SrCu4SbP2 [P4/mmm] / r2SCAN / interband ε2 (3 eV): 6.2 / interband ε2 (5 eV): 8.5
tetragonal LaSc₅In₄ [P4/mmm] / r2SCAN / interband ε2 (0.5 eV): 58 / interband ε2 (0.75 eV): 49 / interband ε2 (1 eV): 39 / interband ε2 (1.25 eV): 31 / interband ε2 (1.5 eV): 26 / interband ε2 (2 eV): 21